DFT results

ZnMn4F10 in R-3m by r2SCAN+U -> principal EFG component Vzz at the Zn site -1.53 ×10²¹ V/m², Zn-site field-gradient asymmetry parameter 0.10, modulus of the zinc nuclear quadrupole coupling e²Qq/h 4.51 MHz, highest zero-field quadrupole resonance frequency of the Zn nuclei 1.35 MHz